## Heusler GaFeCo₂
r2SCAN, harmonic, at constant volume results
constant-volume heat capacity at 298 K (r2SCAN, harmonic approximation): 90.8 J/(mol K)

## MnP-type PdSi (Pnma)
r2SCAN, harmonic, at constant volume results
constant-volume heat capacity at 298 K (r2SCAN, harmonic approximation): 45.4 J/(mol K)

## cotunnite-type ZrO₂ (Pnma)
r2SCAN, harmonic, at constant volume results
constant-volume heat capacity at 298 K (r2SCAN, harmonic approximation): 55.5 J/(mol K)
measured: ZrO2 (phase not stated): heat capacity = 56.191 J/(mol K) (single crystal, 298.15 K, calorimetry)

## CuZr₂Hf₃ScTe₂ (Amm2), element: Te
r2SCAN+rVV10, harmonic, at constant volume results
constant-volume heat capacity at 298 K (r2SCAN, harmonic approximation): 214.2 J/(mol K)

## Ti₂LiN₃ (Immm)
r2SCAN, harmonic, at constant volume results
constant-volume heat capacity at 298 K (r2SCAN, harmonic approximation): 107.4 J/(mol K)

## Ti3SnN2 (P63/mmc)
r2SCAN, harmonic, at constant volume results
constant-volume heat capacity at 298 K (r2SCAN, harmonic approximation): 121.8 J/(mol K)

## Ga₄Au₄Ba (I4/m), element: Ba
r2SCAN, harmonic, at constant volume results
constant-volume heat capacity at 298 K (r2SCAN, harmonic approximation): 217.8 J/(mol K)

## Ta₂Sr₄O₉ (P3̄c1)
r2SCAN, harmonic, at constant volume results
constant-volume heat capacity at 298 K (r2SCAN, harmonic approximation): 302 J/(mol K)

## Sc₂CaTe₄ (C2/m)
r2SCAN+rVV10, harmonic, at constant volume results
constant-volume heat capacity at 298 K (r2SCAN, harmonic approximation): 168.0 J/(mol K)

## ScCaB₃O₇ (P2₁)
r2SCAN, harmonic, at constant volume results
constant-volume heat capacity at 298 K (r2SCAN, harmonic approximation): 170 J/(mol K)

## MgBe2Te2Se (P3m1)
r2SCAN+rVV10, harmonic, at constant volume results
constant-volume heat capacity at 298 K (r2SCAN, harmonic approximation): 128.4 J/(mol K)

## Y2SnSe (I41/amd)
r2SCAN+rVV10, harmonic, at constant volume results
constant-volume heat capacity at 298 K (r2SCAN, harmonic approximation): 96.0 J/(mol K)

## SnGe₂O₆ (C2/c)
r2SCAN, harmonic, at constant volume results
constant-volume heat capacity at 298 K (r2SCAN, harmonic approximation): 160.2 J/(mol K)

## Mg₃CaSi₄O₁₂ (C2)
r2SCAN, harmonic, at constant volume results
constant-volume heat capacity at 298 K (r2SCAN, harmonic approximation): 326 J/(mol K)

## Sb₃TeSe₃ (I4̄3m)
r2SCAN+rVV10, harmonic, at constant volume results
constant-volume heat capacity at 298 K (r2SCAN, harmonic approximation): 170.8 J/(mol K)

## CdLaCsSe₃ (Cmcm)
r2SCAN, harmonic, at constant volume results
constant-volume heat capacity at 298 K (r2SCAN, harmonic approximation): 145.8 J/(mol K)

## Al₁₅Co₁₆B (Fm3̄m), element: B
r2SCAN, harmonic, at constant volume results
constant-volume heat capacity at 298 K (r2SCAN, harmonic approximation): 678 J/(mol K)

## NaHf2Ta4Bi2 (I4/mmm)
r2SCAN, harmonic, at constant volume results
constant-volume heat capacity at 298 K (r2SCAN, harmonic approximation): 219.6 J/(mol K)

## TmLaO₂Te (I4mm)
r2SCAN, harmonic, at constant volume results
constant-volume heat capacity at 298 K (r2SCAN, harmonic approximation): 109.0 J/(mol K)

## InPd₂Ca₂ (C2/c)
r2SCAN, harmonic, at constant volume results
constant-volume heat capacity at 298 K (r2SCAN, harmonic approximation): 120.5 J/(mol K)

## CaSn5O11 (Cmcm)
r2SCAN, harmonic, at constant volume results
constant-volume heat capacity at 298 K (r2SCAN, harmonic approximation): 323 J/(mol K)

## Hf₂B₂N (R3̄m)
r2SCAN, harmonic, at constant volume results
constant-volume heat capacity at 298 K (r2SCAN, harmonic approximation): 88.0 J/(mol K)

## Ba₂As₇Br (P2₁/m)
r2SCAN, harmonic, at constant volume results
constant-volume heat capacity at 298 K (r2SCAN, harmonic approximation): 239 J/(mol K)

## Sn₂CuAs₃ (Cc)
r2SCAN, harmonic, at constant volume results
constant-volume heat capacity at 298 K (r2SCAN, harmonic approximation): 142.2 J/(mol K)

## PtMgCa (Pnma)
r2SCAN, harmonic, at constant volume results
constant-volume heat capacity at 298 K (r2SCAN, harmonic approximation): 70.8 J/(mol K)

## DyTm3O6 (Ia-3)
r2SCAN, harmonic, at constant volume results
constant-volume heat capacity at 298 K (r2SCAN, harmonic approximation): 201 J/(mol K)

## Sc₇Au₈MnS₁₆ (C2/m)
r2SCAN, harmonic, at constant volume results
constant-volume heat capacity at 298 K (r2SCAN, harmonic approximation): 723 J/(mol K)

## Ti₂Sc₂O₇ (C2/m)
r2SCAN, harmonic, at constant volume results
constant-volume heat capacity at 298 K (r2SCAN, harmonic approximation): 204 J/(mol K)

## Al₂Au₂SrBa₂O₅ (I2₁2₁2₁), element: Au
r2SCAN, harmonic, at constant volume results
constant-volume heat capacity at 298 K (r2SCAN, harmonic approximation): 245 J/(mol K)

## PaPrO₄ (I4₁/amd)
r2SCAN, harmonic, at constant volume results
constant-volume heat capacity at 298 K (r2SCAN, harmonic approximation): 121.2 J/(mol K)

## ZnIr₄La₂Ge₃ (P4̄m2)
r2SCAN, harmonic, at constant volume results
constant-volume heat capacity at 298 K (r2SCAN, harmonic approximation): 239 J/(mol K)

## olivine-type Mg₂GeS₄
r2SCAN+rVV10, harmonic, at constant volume results
constant-volume heat capacity at 298 K (r2SCAN, harmonic approximation): 154.0 J/(mol K)